Computed values

formula & symmetry & method & result \\
\hline
BrCl5Pd3 & No. 1 & r²SCAN+rVV10 & unit cell volume 419.2 Å³; number of atoms in the cell 18 \\
B12HfTa8V & No. 12 & DFT (r2SCAN) & volume of the unit cell 467.3 Å³; number of atoms in the cell 44; volume per atom 10.62 Å³ \\
TlCr5Se8 & C2/m & LAK & volume of the conventional unit cell 642.6 Å³; number of formula units Z 2 \\
Al3HfNi3Zr2 & No. 38 & DFT-PBE & volume of the unit cell 287.3 Å³; number of formula units Z 2; volume per atom 15.96 Å³ \\